DFT results

formula, symmetry, system, theory, remark, result
lithium iodate (LiIO3), No. 86, -, r2SCAN, -, vib. free energy (50 K) 67 meV/atom; vib. free energy (100 K) 64 meV/atom; vib. free energy (200 K) 52 meV/atom; vib. free energy (298 K) 32 meV/atom; vib. free energy (600 K) -64 meV/atom; vib. free energy (1000 K) -247 meV/atom
Rh5Co (10-10) surface, No. 164, 4.6 Å thick, PET-OMat-S (machine-learned potential), -, specific surface energy 2.3 J/m^2
NbAl2, No. 65, -, r2SCAN, -, plasma energy 4.15 eV; Fermi-surface rms average of v_F 5.06 ×10⁵ m/s; resistivity–mean free path product (ρλ) 15.3 ×10⁻¹⁶ Ω m²; smallest intraband plasma frequency 4.05 eV; largest intraband plasma frequency 4.30 eV; resistivity scaling figure of merit ρλ for the best axis 13.8 ×10⁻¹⁶ Ω m²
R3c BiAlO3(11-20) covered by P4/mmm TiAl(101), -, -, r²SCAN+rVV10 with HSE06 band edges, this method failed a lab check: a barrier's change between two metals on one substrate, hole Schottky barrier 2.86 eV
CaLa2S4, I-42d, -, r2SCAN, signs depend on the cell's orientation, electro-optic tensor element r41 -0.74 pm/V; electro-optic tensor element r63 -0.70 pm/V
Pt5Cu6Au, Cmmm, -, r2SCAN, -, maximum ρλ over the transport axes 12.6 ×10⁻¹⁶ Ω m²
BaYSi4N7, No. 186, 300 K, r2SCAN, -, phonon thermal conductivity in the a direction inside one 100 nm grain 5.2 W/(m K); intragrain lattice thermal conductivity along b for a grain size of 100 nm 5.2 W/(m K); κ_L ∥ c (within one 100 nm grain) 5.4 W/(m K)
CrAu8, No. 139, -, AM05, -, D(E) averaged from about 0.2 eV below to about 0.2 eV above E_F 0.365 states/eV per atom; spin polarization ratio near the Fermi energy -4.78 %; highest spin magnetic moment among all atomic sites 3.601 Bohr magnetons
wurtz-stannite Cu2CdSiSe4, -, -, r2SCAN, -, high-frequency relative permittivity 8.15; lattice contribution to the permittivity ε_latt 2.47; RI 2.85; birefringence Δn 0.077; sub-bandgap reflectance 0.231; electronic polarizability volume 30.1 Å³ per formula unit
CoSn2V3(PO4)6, No. 1, -, r²SCAN+U, -, effective mass of electrons at an angle of 15° to [101] 18 m₀
Cu2MgSiS4, Pmn21, Si on Mg's site, r²SCAN with HSE06 band edges, further charges may be stable, emission FWHM at 300 K for electron capture in charge state +1 0.43 eV
ScCu2Zn2, No. 139, -, r2SCAN, -, plasma energy 6.75 eV; Fermi-surface rms average of v_F 7.47 ×10⁵ m/s; resistivity–mean free path product (ρλ) 8.45 ×10⁻¹⁶ Ω m²; smallest intraband plasma frequency 6.15 eV; largest intraband plasma frequency 7.03 eV; resistivity scaling figure of merit ρλ for the best axis 7.74 ×10⁻¹⁶ Ω m²
K2CaSn2S4, No. 12, -, r²SCAN+rVV10, -, electron effective mass 0.49 m₀
Fd-3m YPt2(111)/P63/mmc InSe(0001) interface, -, -, r²SCAN+rVV10, -, shortest interatomic distance across the interface 2.43 angstrom; interface dipole Δ -1.48 eV
Ag3P11, No. 8, 300 K, r2SCAN, -, upper cut-off frequency enclosing 50% of the integrated spectral thermal conductivity κ(ω) for 100 nm grains 44 cm^-1; upper cut-off frequency enclosing 90% of the integrated spectral thermal conductivity κ(ω) for 100 nm grains 186 cm^-1
NOFCl2, No. 14, -, HSE06+D3(BJ), -, calculated E_gap 3.3 eV
Be2Ge2AsP3, No. 5, "Be on the Ge site (BeGe), at the defect's most favorable μ limit", r²SCAN with HSE06 band edges, further charges may be stable, defect formation energy with E_F halfway between the VBM and CBM 0.68 eV
SnB2TiO6, No. 148, "ε_biax = +1.6% in the (11-20) plane, all other strains zero", r2SCAN, without LO-TO splitting, maximum zone-center phonon frequency (no LO-TO splitting) 1203 cm^-1
LaNiO3, No. 140, -, r²SCAN+U, -, mean net atomic charge of La from Bader analysis 2.17 e; mean net atomic charge of Ni from Bader analysis 1.45 e; mean net atomic charge of O from Bader analysis -1.21 e
Nb6O, No. 70, -, r2SCAN, -, density ρ 8.28 g/cc; signed distance to the hull of all other phases (positive above) 14 meV/atom; cohesive energy 6.54 eV atom⁻¹; density of states at the Fermi energy 0.60 per eV per atom
"glassy Si0.924C0.076:H (8 at.% H, 2.114 g/cc)", -, -, r²SCAN+rVV10, a learned potential made the glass, "constant-volume specific heat (harmonic approximation, 500 K) 0.884 J/(g K); constant-volume specific heat (harmonic approximation, 600 K) 0.912 J/(g K)"
calcium disilicide (CaSi2), No. 141, -, r2SCAN, -, g(E_F) 0.25 per eV per atom
RbBaCl3, R-3, on the lattice of RbPbCl3, PBEsol, -, calculated direct band gap 5.440 eV
K2Ga2As2O7, Imm2, -, r²SCAN shifted to the HSE06 gap, -, a-axis refractive index at 589 nm 1.72; refractive index at 589 nm for light polarized along b 1.67; refractive index for 589 nm light polarised parallel to the c-axis 1.72